1. Sb₂RuFeO₆ (space group P4/mmm): PBEsol (remark: another spin order may be lower) magnetic moment per formula unit 5.37 μB
2. GdAu₂Li (space group Fm3̄m): HSE06 (remark: another spin order may be lower) net moment 7.45 μB/formula unit
3. Gd2YH4 (space group R-3m): r²SCAN total magnetic moment 0.00 μB/formula unit
4. Li₈NiSb₃ (space group P6₃/mcm): PBE net magnetic moment per formula unit 0.00 μB
5. Sb₂O₃ (space group Cmc2₁): r²SCAN+D4 magnetic moment per formula unit 0.00 μB
6. CsHoZnTe₃ (space group Cmcm): HSE06 (remark: 4f moments left out) net moment 0.00 μB per formula unit
7. Mg₃MnScN₄ (space group P2/c): r²SCAN total spin moment 0.00 μB/formula unit
8. SnMoN₂ (space group P6̄m2): r²SCAN+rVV10 magnetic moment 0.00 μB/formula unit
9. CuSi2BN4 (space group Pmn21): HSE06 total spin moment 0.00 μB/formula unit
10. ArHfCl₃ (space group P6₃/mmc): r²SCAN+rVV10 net moment per formula unit 0.00 μB
11. H4MnO2Cl2 (space group C2/m): PBEsol (remark: not the ground state) magnetic moment 5.00 μB/formula unit
12. Li2AuP (space group C2/c): r²SCAN+rVV10 net moment 0.00 μB/formula unit
13. K₂H₄CoS₂O₁₀ (space group P1̄): PBEsol (remark: another spin order may be lower) magnetic moment per formula unit 3.00 μB
14. KNaZnO2 (space group C2/c): r²SCAN net magnetic moment per formula unit 0.00 μB
15. Cr₁₄Ni₃Al₄B₁₄ (space group Cmmm): r²SCAN magnetic moment 0.00 μB per formula unit
16. LiSrNbO₄ (space group I4̄): HSE06 magnetic moment 0.00 μB per formula unit
17. SrGeSe₂ (space group P2₁/c): r²SCAN net moment 0.00 μB per formula unit
18. Pb₃O₂(OH)₂·H₂O (space group P4₂/nmc): vdW-DF-cx magnetic moment 0.00 μB per formula unit
19. Fe₂PdPt (space group I4̄m2): LAK (remark: another spin order may be lower) net moment 7.12 μB per formula unit
20. KMnF₄ (space group P2₁/c): BEEF-vdW magnetic moment per formula unit 4.00 μB
21. K₂BaSnTe₄ (space group I4̄2m): r²SCAN+rVV10 magnetic moment per formula unit 0.00 μB
22. Th₃Ga₂ (space group P4/mbm): PBE magnetic moment 0.00 μB/formula unit
23. CaGe₃ (space group Cmcm): LDA total magnetic moment 0.00 μB/formula unit
24. ScB₂CO₆ (space group P1): r²SCAN total spin moment 0.00 μB/formula unit
25. KTl₆VO₆ (space group R3̄m): PBE+U total spin moment 0.00 μB per formula unit
26. TaTiO₄ (space group Cmmm): PBE magnetic moment 0.74 μB per formula unit
27. Ba2ZrRuO6 (space group P4/mmm): AM05 (remark: not the ground state; doubtful) total spin moment per formula unit 0.00 μB
28. CaCoS₂O₈ (space group C2/m): AM05 (remark: other calculations of this phase find no net moment) magnetic moment 3.0 μB per formula unit
29. Sr₂CaP₂ (space group P3̄m1): LAK total magnetic moment 0.00 μB per formula unit
30. Cs₂HfTe₃ (space group Cmcm): r²SCAN total spin moment 0.00 μB/formula unit
31. K₂CaCo₂F₈ (space group R3̄m): PBE+U (remark: another spin order may be lower) net moment per formula unit 6.01 μB
32. YbYI₅ (space group R3m): r²SCAN+rVV10 net magnetic moment 0.00 μB/formula unit